r²SCAN predicts that MnSn3 [P-1, no. 2] has a cell volume V of 193.5 Å³ and a number of formula units Z of 2.
AM05 predicts that BaCaAu2 [P4/mmm, no. 123] has a unit cell volume of 106.5 Å³ and a number of formula units Z of 1.
PET-OMat-S (machine-learned potential) predicts that Pb3STe2 [I4/mmm, no. 139] has a cell volume V of 393.4 Å³, a number of formula units Z of 2 and a volume per atom of 32.78 Å³.
SCAN gives Au [Fm-3m] a conventional cell volume (4 atoms) of 69.67 Å³ and a volume per atom of 17.42 Å³.
MACE-MPA-0 (machine-learned potential) predicts that CaAgInSe3 [Cm, no. 8] has a volume of the unit cell (12 atoms) of 376.1 Å³.
DFT-LDA predicts that cubic Laves phase PuNi2 has a unit-cell volume of 328.7 Å³ and a number of formula units Z of 8.
GGA-PBEsol gives Mg2PdNi [P4/mmm, no. 123] a cell volume V of 58.48 Å³, a number of formula units Z of 1 and a volume per atom of 14.62 Å³.
SevenNet-0 (machine-learned potential) gives MnFe5Pd2 [Pmmm, no. 47] (remark: doubtful: it relaxed to a cell whose proportions differ from the given one's by over 8%) a unit-cell volume (Z = 1) of 103.0 Å³ and a volume per atom of 12.88 Å³.
HSE predicts that Ga2PN [P4/mmm, no. 123] has a cell volume (Z = 1) of 53.03 Å³.
r2SCAN0 predicts that hibonite (CaAl12O19) has a unit cell volume of 573.4 Å³ and a number of atoms in the cell of 64.
r²SCAN predicts that TbInSiO5 [Imma, no. 74] has a cell volume V (32 atoms) of 446.7 Å³.
r2SCAN+rVV10 gives TiTa3S6 [P6322, no. 182] a conventional cell volume of 356.2 Å³ and a number of atoms in the cell of 20.
GGA-PBEsol predicts that YNi2Sb2 [P4/nmm, no. 129] has a cell volume V of 187.7 Å³ and a number of formula units Z of 2.
vdW-DF-cx gives ErMn2Ge2 [I4/mmm, no. 139] a cell volume V of 159.8 Å³ and a number of formula units Z of 2.
GGA-PBEsol gives RhAl [R-3m, no. 166] a unit cell volume (hexagonal axes, Z = 3) of 82.83 Å³.
GGA-PBE gives Li2AgGe [Fm-3m, no. 225] a volume of the unit cell (16 atoms) of 245.4 Å³.
GGA-PBE predicts that BaSO4 [I41/a] has a unit cell volume of 358.8 Å³ and a number of formula units Z of 4.
GGA-PBEsol gives 4H-ZnS a volume of the unit cell (Z = 4) of 153.9 Å³ and a volume per atom of 19.24 Å³.
vdW-DF-cx gives cubic NbN a volume of the unit cell of 85.19 Å³ and a number of formula units Z of 4.
GGA-PBEsol predicts that InScO3 [R3, no. 146] has a volume of the unit cell (hexagonal axes, Z = 6) of 386.3 Å³.
PET-MAD-S 1.6 (machine-learned potential) gives zincblende InSb [F-43m, no. 216] a conventional cell volume (8 atoms) of 279.8 Å³.
HSE gives Cs2K2ZnSb2 [R-3m, no. 166] a cell volume (hexagonal axes) of 1015 Å³ and a number of atoms in the cell of 21.
r²SCAN predicts that AlTiTaN4 [P4122, no. 91] has a volume of the unit cell (Z = 4) of 305.2 Å³.
MACE-MPA-0 (machine-learned potential) gives L12 NbCo3 a volume of the unit cell (4 atoms) of 48.65 Å³ and a volume per atom of 12.16 Å³.